According to r²SCAN+rVV10, TiWO₅ (space group P1̄) has a calculated band gap of 2.7 eV. At the r²SCAN+rVV10 level, the (001) surface plane of SiI₂Br (space group C2/m) shows a surface ionization energy of 6.8 eV.